C18H10CrO5 (P-1)
functional: r2SCAN + spin-orbit coupling
spin-splitting energy ΔE (VB): 0.00 meV
valence-band spin-splitting coefficient α: 0.00 eV Å
conduction band spin-splitting energy: 0.00 meV
conduction-band spin-splitting coefficient α: 0.00 eV Å

LaNdCu₂O₂Te₂ (P4mm, #99)
functional: r2SCAN
remark: 4f levels left out
calculated band-gap energy: 1.6 eV